DFT results

Within r²SCAN, Rh4La2SrAs4 (#47) is found to have a colour CIELAB (L*) of 74, a colour CIELAB (a*) of 0.00, a colour CIELAB (b*) of 3 and a colour CIELAB (C*) of 3.